Computed values

| Compound | Symmetry | Method | Magnetic moment per formula unit [μB] |
|---|---|---|---|
| Na2MnHf2Se6 | C2/m | r²SCAN+rVV10 | 0.00 |